Task: estimate the DFT-LDA result for YGa2 [P6/mmm, #191] (remark: without LO-TO splitting).
Answer: top zone-centre optical mode 282 cm⁻¹

Task: estimate the r2SCAN meta-GGA result for CaGeN2 [P212121, #19].
Answer: E_f -0.80 eV/atom

Task: estimate the r2SCAN meta-GGA result for TiTaGe2 [P4/mmm, #123].
Answer: bulk modulus K 141 GPa

Task: estimate the DFT (PBEsol) result for SrZn2Sb2 [P-3m1] (remark: without LO-TO splitting).
Answer: top zone-centre optical mode 171 cm⁻¹

Q: What does r2SCAN meta-GGA give for ZrV2H6 [I4/mmm] (no spin)?
A: The density is 5.19 g/cm^3, the cohesive energy Ec is 3.58 eV/atom and the D(EF) is 0.328 per eV per atom.

Task: estimate the DFT (PBE) result for antifluorite K2O [Fm-3m, #225].
Answer: calculated min. direct gap 2.218 eV

Task: estimate the r2SCAN meta-GGA result for Mg6HfAlB4 [P-6m2, #187].
Answer: width of the photon-energy range with indefinite permittivity 0.00 eV, C*ab 5, lightness L* 91, CIELAB red–green component 1, CIE b* 5 and smallest principal value of ħω_p 3.04 eV

Q: What does DFT (PBE) give for ordered CdS0.5Te0.5 [P3m1, #156]?
A: The volume is 30.6 Å³/atom.

Q: What does DFT-LDA give for KI [Pm-3m]?
A: The calculated min. direct gap is 3.508 eV.
When KI (rocksalt, Fm-3m) is measured, the band gap is 6.0 eV.

Q: What does PW91 give for TiRhAl2 [P4/mmm]?
A: The volume is 15.0 Å³/atom.

Q: What does r2SCAN meta-GGA give for OsSbSe [P21/c]?
A: The bulk modulus K is 146 GPa.

Q: What does r2SCAN meta-GGA give for Lu2Cu3In [P63/mmc, #194]?
A: The E_f is -0.28 eV/atom.

Task: estimate the r2SCAN meta-GGA result for NaTiO(BO3) [P-6c2, #188].
Answer: density 3.02 g/cm^3, energy relative to competing phases 61 meV/atom and cohesive energy Ec 6.10 eV/atom

Q: What does DFT-LDA give for antifluorite Rb2Te [Fm-3m] (remark: doubtful)?
A: The hole conductivity effective mass (directional harmonic mean) is 2.061 m_0.

Task: estimate the r²SCAN+rVV10 result for CsRbSe [P4/nmm].
Answer: total magnetic moment per atom 0.00 μ_B/atom

Task: estimate the DFT (PBEsol) result for VWC [Pmn21, #31].
Answer: cell parameter a 2.930 Å, unit-cell parameter b 5.112 Å, cell length c 4.580 Å, density 11.95 g/cm^3 and mean nearest-neighbour distance 2.029 Å

Task: estimate the r2SCAN meta-GGA result for LaReN2 [P4/mmm, #123].
Answer: density 10.32 g/cm^3, energy relative to competing phases -18 meV/atom, cohesive energy Ec 6.32 eV/atom and D(EF) 0.33 per eV per atom

Task: estimate the DFT (PBEsol) result for YGaN2 [P-4m2].
Answer: lowest ω_opt(Γ) (< 0 if imaginary) 161.8 cm⁻¹, average electronic part of the relative permittivity 7.180 and static refractive index n(0) averaged over directions 2.679

Q: What does r²SCAN, harmonic give for Ni3Sn-type La3Al [P63/mmc, #194] (at: M)?
A: The lowest zone-center optical phonon frequency from r2SCAN (imaginary modes shown as negative) is 32 cm⁻¹, the highest zone-centre mode frequency from r²SCAN, neglecting LO–TO splitting is 239 cm⁻¹, the lowest phonon frequency at cell-doubling wave vectors from r2SCAN (negative values denote imaginary modes) is -30 cm⁻¹, the phonon ω_min (r2SCAN, negative if imaginary, else 0) is -30 cm⁻¹, the highest phonon frequency calculated with r2SCAN is 240 cm⁻¹ and the lowest phonon frequency at the M point (r2SCAN, negative if imaginary) is -30 cm⁻¹.

Q: What does optB86b-vdW give for Cd(NH3)I2 [Cm, #8]?
A: The density is 4.43 g/cm^3 and the energy relative to competing phases is -7 meV/atom.

Task: estimate the vdW-DF-cx result for B2 MgAu [Pm-3m] (-2.4% uniaxial strain along [001], other dimensions held).
Answer: basal-plane resistivity scaling figure of merit (ρ0λ) 8.600 10⁻¹⁶ Ω m², ρ0λ along c 8.652 10⁻¹⁶ Ω m², strain energy Es 2.396 meV/atom and stress along the uniaxial loading direction (positive for tension) -2.362 GPa

Q: What does r²SCAN+rVV10 give for Cs2FeAuCl6 [I4/mmm, #139]?
A: The E_f is -1.50 eV/atom.

Task: estimate the DFT-LDA result for Ac2PI [R-3m, #166].
Answer: volume 32.3 Å³/atom

Task: estimate the r²SCAN+U result for trirutile-type LiV2F6.
Answer: maximum on-site magnetic moment 1.92 Bohr magnetons, saturation magnetization 0.58 T, abs(P(EF)) 100 % and energy gain of the FM state over the most stable alternative spin configuration 14 meV per magnetic atom